Simulation summary

According to HSE06, triclinic LiO4Re in P-1 has a theoretical bandgap of 5.74 eV. At the r2SCAN+rVV10 level, monoclinic AuBr3Cs6F2 in C2/m shows a number of electrons in occupied 2p states per F atom of 5.9 and a band center ε_2p − E_VBM of occupied F states of -2.34 eV. According to r2SCAN, hexagonal Bi2Mg6Pd in P-62m has a CIELAB lightness L* of 81, a CIELAB a* of -2, a b* value of 1 and a chroma C* of 2. At the r2SCAN+rVV10 level, trigonal SSe2Sr3 in P-3m1 shows a V/N of 29.3 A^3/atom. According to r2SCAN+rVV10, tetragonal AsCl12Rb4Rh in P4/mmm has a Drude plasma frequency of 0.79 eV, a root mean square (RMS) electron velocity on the Fermi surface of 1.54 ×10⁵ m/s, a ρλ of 123 ×10⁻¹⁶ Ω m², a minimum plasma frequency of 0.44 eV, a ħω_p (max) of 0.92 eV and a ρλ along the most favorable axis of 91.0 ×10⁻¹⁶ Ω m². At the r2SCAN level, tetragonal Nb3Si2 in P4/mbm shows an electric field gradient Vzz at Si of -1.60 ×10²¹ V/m² and a ηQ(Si) of 0.99. At the mBEEF level, the (001) surface of Ba2Ca3Ag2 in C2/m (8.8 Å film) (remark: doubtful: it includes the strain energy of another functional's geometry) shows a surface energy of 0.47 J/m². Measurements on MgTe (P63mc) find a density of 3.85 g/cm³ (wurtzite). Measurements on MgTe (phase not stated) find a cohesive energy of 132 kcal/mol (four-coordinate structure). At the r2SCAN+rVV10 level, wurtzite MgTe shows a density of 3.77 g/cm^3, a decomposition energy (negative if stable) of -493 meV/atom and an E_coh per atom of 3.19 eV per atom. At the r2SCAN level, monoclinic FeNb5 in C2/m shows a compression modulus of 167 GPa. According to r2SCAN, an isolated Pd impurity in tetragonal Hf4N5Sc in I4/m (remark: it replaces Hf; with a chemical potential of -2.08 eV for the replaced atom) has a solution energy relative to the elemental solute of 1.79 eV. According to PBEsol, orthorhombic InPd2Pt6 in Imm2 has a theoretical bandgap of 0.00 eV. At the r2SCAN level, tetragonal Au2BiMg3 in P4/mmm shows a modulus of elasticity in shear of 12.2 GPa, an E of 34.5 GPa, a Poisson ratio (ν) of 0.41, a density of 9.09 g/cm^3, a bulk modulus under hydrostatic loading of 66.2 GPa and a universal anisotropy index A^U of 5.7. According to r2SCAN, tetragonal Pt12Si5 in P4/n has a shortest Pt–Si bond length of 2.35 angstrom. At the r2SCAN level, tetragonal Au4Ba2MgSi3 in P-4m2 shows a product of resistivity and electron mean free path along the least favourable axis of 24.5 ×10⁻¹⁶ Ω m². According to r2SCAN, RbCo2P2 in I4/mmm has a minimum optical phonon frequency ω_min at the Γ point (imaginary modes negative) of 86.50 1/cm. At the HSE06+D3(BJ) level, triclinic C4H8N10O8 in P-1 (3 GPa) (remark: doubtful: the cell isn't fully relaxed) shows a theoretical minimum vertical band gap of 3.872 eV and an orientationally averaged effective hole mass (harmonic average) of 4.851 m_e. According to r2SCAN with HSE06 band edges, the Ce_Na defect in antiperovskite ClNa3O (remark: further charges may be stable) has an unpaired-spin count for q = +3 of 0.00, an unpaired-spin count for q = +2 of 1 and an unpaired-spin count for q = +1 of 2. At the r2SCAN level, trigonal B4BaNi6 in P-3m1 shows a single-crystal elastic constant C11 of 193 GPa, a single-crystal elastic constant C12 of 160 GPa, a single-crystal elastic constant C13 of 87.3 GPa, a single-crystal elastic constant C33 of 405 GPa, a single-crystal elastic constant C44 of 64.8 GPa and a single-crystal elastic constant C14 of -6.5 GPa. According to r2SCAN, cubic Fe4GaTi in F-43m has a heat of formation of -0.13 eV per atom. At the r2SCAN level, hexagonal Co3GaMo2 in P63/mmc shows an ε2 at 0.5 eV excluding the intraband (Drude) term of 84, an ε2 at 0.75 eV excluding the intraband (Drude) term of 64, an ε2 at 1 eV excluding the intraband (Drude) term of 52, an ε2 at 1.25 eV excluding the intraband (Drude) term of 42, an ε2 at 1.5 eV excluding the intraband (Drude) term of 33 and an ε2 at 2 eV excluding the intraband (Drude) term of 30. At the r2SCAN level, orthorhombic Al2F16Sr5 in Ccce shows a shortest Al–F bond length of 1.79 angstrom and a shortest Sr–F bond length of 2.44 angstrom. According to r2SCAN+rVV10, calcium ferrite-type In2O4Sr (001) has a surface ionization potential of 5.60 eV. At the HSE06 level, RbBa2Os3O12 in R-3m shows a theoretical bandgap of 0.00 eV. At the r2SCAN with HSE06 band edges level, the V_Ga defect in rhombohedral AsGaSZn in R3m (remark: further charges may be stable) shows a transition level (+/-) above Ev of 0.54 eV, a transition level (+/-) below Ec of 1.38 eV, a double acceptor level (-/2-) above Ev of 0.79 eV, a double acceptor level (-/2-) below Ec of 1.13 eV, a triple acceptor level (2-/3-) above Ev of 1.37 eV and a triple acceptor level (2-/3-) below Ec of 0.55 eV. At the MACE-MPA-0 (machine-learned potential) level, trigonal CdCl6RbSb in P312 shows a V/N of 35.0 A^3/atom. At the vdW-DF2 level, BaBi4O6Cl2 in I4/mmm shows an electronic DOS in a window of about ±0.4 eV centered on the Fermi energy of 0.172 states/eV per atom. According to r2SCAN+rVV10, Cs2AgGeCl5 in Cmc21 has an energy above the hull (EAH) of 78 meV/atom, an E_coh per atom of 3.21 eV per atom and a density of 3.73 g/cm^3. According to r2SCAN, tetragonal Al4Si (101) in I4/m (t_film = 13.5 Å) has a mean distance to the closest neighbouring atom of 2.711 angstrom, a vertical distance between the film's topmost and bottommost nuclei of 12.37 angstrom and a closest atom–atom distance of 2.675 angstrom. At the r2SCAN level, cubic CoIrVZn in F-43m shows an unscreened intraband plasma energy of 2.42 eV, a lowest plasmon energy of 15.85 eV, a solar energy absorption of an opaque layer of 42 %, a luminous transmittance T_lum for a 10 nm thin film of 9 % and a mean imaginary part of the interband dielectric function from 800 to 2500 nm of 32. According to r2SCAN, hexagonal CCaFO3Rb in P-62m (remark: signs depend on the cell's orientation) has a d11 (SHG) of 1.18 pm/V. Experiment gives SnWO4 (phase not stated) a formation enthalpy of -1163 kJ/mol (298 K). According to r2SCAN+U, SnWO4 in P2/c has a heat of formation of -1.92 eV per atom. At the r2SCAN with spin–orbit coupling level, free carriers (electrons) in orthorhombic Ba2Cu3P4 in Ibam (remark: The undoped crystal's own electrons and holes change the coefficient by 10 μV/K or more up to 10²¹ per cm³ at 300 K, up to 10²¹ at 600 K and up to 10²¹ at 900 K, and the second set's often at heavier doping and lower temperature too. Those values, of which some even have their sign reversed, hang on the overlap, and on giving electrons and holes the same relaxation time. r2SCAN can close a real gap. HSE06 gives these bands no gap) shows a Seebeck coefficient (1e+18 cm⁻³ doping, 900 K) of 1 uV/K, a Seebeck coefficient (1e+19 cm⁻³ doping, 900 K) of 1 uV/K, a Seebeck coefficient (1e+20 cm⁻³ doping, 900 K) of 2 uV/K and a Seebeck coefficient (1e+21 cm⁻³ doping, 900 K) of 14 uV/K.